* I4/m Ti5Te4(100) on Fm-3m Cu(100), fit 3: r²SCAN+rVV10 work of separation 1.00 J/m², smallest cross-interface atomic separation 2.47 angstrom, work function of the film minus that of the substrate -0.840 eV
* TiGa3(101)/Te(10-10) stack: r²SCAN+rVV10 (remark: this method failed a lab check: work of separation) work of separation 1.67 J/m²
* NbB2(10-11)/ZnGeO3(0001) stack: r²SCAN+rVV10 (remark: this method failed a lab check: work of separation) work of separation 1.14 J/m²
* Pb2O3(10-1)/BeO(10-10) stack: r²SCAN+rVV10 work of separation 1.03 J/m², smallest cross-interface atomic separation 1.63 angstrom, potential step due to the interface dipole -0.11 eV
* Pbca HfO2(011) on C2/c Ta2O5(100): r²SCAN+rVV10 work of separation 2.03 J/m², smallest cross-interface atomic separation 2.04 angstrom, potential step due to the interface dipole -1.03 eV
* cubic CuI(110)/P2O5(100) stack: r²SCAN+rVV10 work of separation 0.108 J/m², smallest cross-interface atomic separation 3.15 angstrom, potential step due to the interface dipole -0.102 eV
* P42/mnm IrO2(101) on P42/mnm RuO2(101), fit 3: r²SCAN+rVV10 work of separation 4.16 J/m², smallest cross-interface atomic separation 1.98 angstrom, work function of the film minus that of the substrate 0.0249 eV
* AlAs(111)A/TlInSe2(100) stack: r²SCAN+rVV10 work of separation 0.648 J/m², smallest cross-interface atomic separation 2.42 angstrom, potential step due to the interface dipole -0.372 eV
* NaCl(100)/AlGaAs2(100) [zincblende (110)] stack, coincidence cell 2: r²SCAN+rVV10 work of separation 0.374 J/m², smallest cross-interface atomic separation 2.41 angstrom, potential step due to the interface dipole -1.66 eV
* PrAlO3(11-20)/rhombohedral GeTe(11-20) stack: r²SCAN+rVV10 work of separation 0.61 J/m², smallest cross-interface atomic separation 2.01 angstrom, potential step due to the interface dipole -0.52 eV
* CdZnTe2(100) [zincblende (110)]/CaPtF6(01-12) stack: r²SCAN+rVV10 work of separation 0.191 J/m², smallest cross-interface atomic separation 2.09 angstrom, potential step due to the interface dipole -0.0850 eV
* P4/nmm TaMoN(001) on C2/m Ni3Sn4(001): r²SCAN+rVV10 work of separation 1.71 J/m², smallest cross-interface atomic separation 2.04 angstrom, work function of the film minus that of the substrate -1.79 eV
* Pt3Si(11-1)/Pd(111) stack: r²SCAN+rVV10 work of separation 3.83 J/m², smallest cross-interface atomic separation 2.41 angstrom, work function of the film minus that of the substrate 0.10 eV
* Cmc21 Si2N2O(110) on R-3c LaAlO3(11-20), fit 3: r²SCAN+rVV10 work of separation 1.73 J/m², smallest cross-interface atomic separation 1.64 angstrom, potential step due to the interface dipole 1.40 eV
* PrMg(110)/MnIr(112) stack: r²SCAN+rVV10 work of separation 3.50 J/m², smallest cross-interface atomic separation 2.79 angstrom, work function of the film minus that of the substrate -0.988 eV
* F-43m GaP(110) on P-3m1 MgO2H2(0001): r²SCAN+rVV10 work of separation 0.22 J/m², smallest cross-interface atomic separation 2.61 angstrom, potential step due to the interface dipole 0.22 eV